Simulation summary

MgZn₂TeO₆ (space group #15) (T/K = 300) was studied in DFT (r2SCAN), where its force from third-order IFCs as % of that from second-order IFCs at classical thermal displacements equals 15, its percent of heat-carrying phonon scattering due to four-phonon processes equals 10 and its percent of lattice heat conduction due to interband phonon tunneling equals 9.